DFT results

## bixbyite In2O3 [Ia-3], Zn on In's site next to interstitial F
HSE06 results
remark: Zn_In–F_i(+1) can rearrange into a lower defect; Zn_In–F_i can rearrange into a lower defect; the host may rearrange around Zn_In(+1); F_i can rearrange into a lower defect
association energy for (Zn_In–F_i)^{+} formed from Zn_In^{+} + F_i^{0} (positive = bound): 0.26 eV

## baddeleyite-type HfO2, Zr incorporated on the Hf sublattice neighboring Mg incorporated on the Hf sublattice (Zr_Hf–Mg_Hf)
HSE06 results
remark: the host may rearrange around Mg_Hf–Zr_Hf(+1); a lower state of Mg_Hf–Zr_Hf(+1) may be missing; the host may rearrange around Mg_Hf(+1)
association energy for (Mg_Hf–Zr_Hf)^{+} formed from Mg_Hf^{+} + Zr_Hf^{0} (positive = bound): 0.21 eV

## HfZrO4 (hafnium zirconium oxide) [Pc], Mg incorporated on the Hf sublattice neighboring Mg incorporated on the Hf sublattice (Mg_Hf–Mg_Hf), ordered arrangement of the alloy atoms
HSE06 results
remark: the host may rearrange around Mg_Hf–Mg_Hf(-2)
association energy for (Mg_Hf–Mg_Hf)^{2-} formed from Mg_Hf^{-} + Mg_Hf^{-} (positive = bound): 1.29 eV

## beta-Ga2O3 [C2/m], Al on Ga's site next to Hf on Ga's site
PBE0 results
association energy for (Al_Ga–Hf_Ga)^{+} formed from Al_Ga^{0} + Hf_Ga^{+} (positive = bound): 0.03 eV

## ZB InP, missing In atom neighboring Cd incorporated on the In sublattice (v_In–Cd_In)
HSE06 results
remark: Cd_In–v_In(0) can rearrange into a lower defect; the host may rearrange around Cd_In–v_In(0); Cd_In–v_In can rearrange into a lower defect; v_In(0) can rearrange into a lower defect; the host may rearrange around v_In(0); v_In can rearrange into a lower defect
association energy for (Cd_In–v_In)^{0} formed from Cd_In^{-} + v_In^{0} + h⁺ (positive = bound): 2.06 eV

## α-quartz SiO2 [P3221], C on Si's site next to interstitial Na
PBE0 results
remark: C_Si–Na_i can rearrange into a lower defect
association energy for (C_Si–Na_i)^{2+} formed from C_Si^{+} + Na_i^{+} (positive = bound): -0.45 eV
association energy for (C_Si–Na_i)^{+} formed from C_Si^{0} + Na_i^{+} (positive = bound): 0.26 eV

## hexagonal GaN, Zn incorporated on the Ga sublattice neighboring Sc incorporated on the Ga sublattice (Zn_Ga–Sc_Ga)
HSE06 results
association energy for E_F at the VBM (positive = bound): 0.03 eV
association energy for E_F at midgap (positive = bound): 0.03 eV
association energy for E_F at the CBM (positive = bound): 0.03 eV
association energy for neutral pair from neutral constituents (positive = bound): 0.03 eV

## wurtzite ZnO [P63mc], Ag on Zn's site next to Si on Zn's site
r2SCAN results
association energy for (Ag_Zn–Si_Zn)^{2+} formed from Ag_Zn^{0} + Si_Zn^{2+} (positive = bound): 0.42 eV
association energy for (Ag_Zn–Si_Zn)^{+} formed from Ag_Zn^{-} + Si_Zn^{2+} (positive = bound): 1.12 eV

## θ-Al2O3, Mg incorporated on the Al sublattice neighboring Mg incorporated on the Al sublattice (Mg_Al–Mg_Al)
r2SCAN results
association energy for (Mg_Al–Mg_Al)^{0} formed from Mg_Al^{0} + Mg_Al^{0} (positive = bound): -0.20 eV
association energy for (Mg_Al–Mg_Al)^{-} formed from Mg_Al^{-} + Mg_Al^{0} (positive = bound): -0.16 eV
association energy for (Mg_Al–Mg_Al)^{2-} formed from Mg_Al^{-} + Mg_Al^{-} (positive = bound): -0.58 eV

## wurtzite AlN [P6_3mc], Ca incorporated on the Al sublattice neighboring C incorporated on the N sublattice (Ca_Al–C_N)
PBE0 results
association energy for (C_N–Ca_Al)^{0} formed from C_N^{0} + Ca_Al^{0} (positive = bound): 1.05 eV
association energy for (C_N–Ca_Al)^{-} formed from C_N^{0} + Ca_Al^{-} (positive = bound): 0.72 eV
association energy for (C_N–Ca_Al)^{2-} formed from C_N^{-} + Ca_Al^{-} (positive = bound): -0.89 eV

## beta-Si3N4 [P6_3/m], O incorporated on the N sublattice neighboring C incorporated on the Si sublattice (O_N–C_Si)
HSE06 results
remark: the host may rearrange around O_N(0)
association energy for neutral pair from neutral constituents (positive = bound): 2.67 eV

## monoclinic ZrO2, Y incorporated on the Zr sublattice neighboring C incorporated on the O sublattice (Y_Zr–C_O)
r2SCAN results
association energy for (C_O–Y_Zr)^{2+} formed from C_O^{3+} + Y_Zr^{-} (positive = bound): 0.87 eV
association energy for (C_O–Y_Zr)^{0} formed from C_O^{+} + Y_Zr^{-} (positive = bound): 0.37 eV
association energy for (C_O–Y_Zr)^{-} formed from C_O^{0} + Y_Zr^{-} (positive = bound): 0.16 eV
association energy for (C_O–Y_Zr)^{3-} formed from C_O^{2-} + Y_Zr^{-} (positive = bound): -0.78 eV

## hafnon (HfSiO4), missing Hf atom neighboring P incorporated on the Si sublattice (v_Hf–P_Si)
PBE0 results
remark: P_Si–v_Hf can rearrange into a lower defect; v_Hf(-4) may not be converged
association energy for (P_Si–v_Hf)^{3-} formed from P_Si^{+} + v_Hf^{4-} (positive = bound): 1.72 eV

## diamond-cubic Ge [Fd-3m], Bi on Ge's site next to Sn on Ge's site
r2SCAN results
association energy for (Bi_Ge–Sn_Ge)^{+} formed from Bi_Ge^{+} + Sn_Ge^{0} (positive = bound): -0.03 eV

## InGaZnO4 (indium gallium zinc oxide) [P2/m], oxygen–indium divacancy (v_O–v_In), ordered arrangement of the alloy atoms
HSE06 results
remark: the host may rearrange around v_In–v_O(+2); a lower state of v_In–v_O(+2) may be missing; the host may rearrange around v_In(0)
association energy for (v_In–v_O)^{2+} formed from v_In^{0} + v_O^{2+} (positive = bound): 1.16 eV

## diamond cubic Si, Cu interstitial neighboring a substitutional Ga impurity (Cu_i–Ga_Si)
HSE06 results
association energy for (Ga_Si–Cu_i)^{0} formed from Ga_Si^{-} + Cu_i^{+} (positive = bound): 0.57 eV